Q: What does hybrid DFT (HSE06) give for Al1 Ca3 N3 (space group Cmcm, No. 63)?
A: The computed least direct gap is 1.28 eV and the computed band gap with spin-orbit coupling is 1.06 eV.

Task: estimate the DFT (r2SCAN) result for ordered Ba₀.₅Sr₁.₅NH (space group Cm, No. 8).
Answer: computed least direct gap 1.94 eV

Q: What does hybrid DFT (HSE06) give for Cl6 Cs2 Rb1 U1 (space group Pmmn, No. 59)?
A: The computed least direct gap is 2.61 eV.

Q: What does hybrid DFT (HSE06) give for Al2HfO5 (space group Cmcm)?
A: The computed least direct gap is 6.84 eV, the density is 5.87 g/cm³ and the energy above competing phases is 85 meV/atom.

Q: What does hybrid DFT (HSE06) give for Sr2PbUS6 (space group R3)?
A: The computed least direct gap is 1.71 eV, the computed band gap with spin-orbit coupling is 1.05 eV and the computed least direct gap with spin-orbit coupling is 1.42 eV.

Task: estimate the hybrid DFT (HSE06) result for Al14 Mg3 O24 (space group Cm, No. 8).
Answer: computed least direct gap 6.59 eV

Task: estimate the r2SCAN+rVV10 result for C8H16Br4S2Te (space group P21/c).
Answer: computed least direct gap 2.21 eV and computed band gap with spin-orbit coupling 2.02 eV

Task: estimate the G0W0 from PBE result for NaCl-type SrS (on the r2SCAN+rVV10 structure).
Answer: computed least direct gap 4.65 eV
Experiment gives it a smallest direct gap of 4.83 eV (NaCl structure, 2 K, at X).

Task: estimate the hybrid DFT (HSE06) result for Ti2Pt2InBi (space group I-42d).
Answer: computed least direct gap 1.17 eV, computed band gap with spin-orbit coupling 1.12 eV and computed least direct gap with spin-orbit coupling 1.12 eV

Q: What does DFT (r2SCAN) give for HgSb4S8 (space group C2/c)?
A: The computed least direct gap is 1.81 eV.

Task: estimate the hybrid DFT (HSE06) result for c-In₂O₃.
Answer: computed least direct gap 2.63 eV, density 7.07 g/cm³ and energy above competing phases -533 meV/atom
As measured, it has an optical gap of 3.7 eV and a density of 7.12 g/cm³ (cubic).

Task: estimate the r2SCAN+U+rVV10 result for FrMnBr3 (space group P63/mmc).
Answer: computed least direct gap 4.10 eV and computed band gap with spin-orbit coupling 3.97 eV

Task: estimate the hybrid DFT (HSE06) result for ordered RuSe₀.₅S₁.₅ (space group P2₁, No. 4).
Answer: computed least direct gap 1.79 eV and computed band gap with spin-orbit coupling 1.48 eV

Task: estimate the hybrid DFT (HSE06) result for GdRhCl6 (space group C2).
Answer: computed least direct gap 3.43 eV

Q: What does HSE06+D3 give for Ce3 Ga3 Ge2 O10 S3 (space group P6̄2c, No. 190)?
A: The computed least direct gap is 3.16 eV.

Q: What does hybrid DFT (HSE06) give for Ba1 O2 Pt1 (space group Cmcm, No. 63)?
A: The computed least direct gap is 1.89 eV, the computed band gap with spin-orbit coupling is 1.85 eV and the computed least direct gap with spin-orbit coupling is 1.85 eV.

Task: estimate the hybrid DFT (HSE06) result for Ga16 La7 Mo1 O36 (space group Cm, No. 8).
Answer: computed least direct gap 2.52 eV

Task: estimate the r2SCAN+U result for Cr1 Na2 O4 Rb1 (space group I4̄2m, No. 121).
Answer: computed least direct gap 0.77 eV

Q: What does hybrid DFT (HSE06) give for F4 Li1 Mo1 (space group P2₁/c, No. 14)?
A: The computed least direct gap is 4.06 eV.

Q: What does hybrid DFT (HSE06) give for Ag2 Ge1 Mg1 O4 (space group I4̄, No. 82)?
A: The computed least direct gap is 2.21 eV, the density is 5.63 g/cm³ and the energy above competing phases is 20 meV/atom.

Q: What does hybrid DFT (HSE06) give for C₁₃H₁₄N₂O (space group P1̄, No. 2)?
A: The computed least direct gap is 2.71 eV and the computed band gap with spin-orbit coupling is 2.59 eV.

Q: What does hybrid DFT (HSE06) give for Ag2InBS4 (space group I-4)?
A: The computed least direct gap is 2.43 eV and the computed band gap with spin-orbit coupling is 2.18 eV.

Task: estimate the hybrid DFT (HSE06) result for CsIn2Te4 (space group P-1).
Answer: computed least direct gap 1.61 eV

Q: What does r2SCAN+rVV10 give for OsC₆N₄H₈Cl₄ (space group P1̄, No. 2)?
A: The computed least direct gap is 0.75 eV and the computed band gap with spin-orbit coupling is 0.58 eV.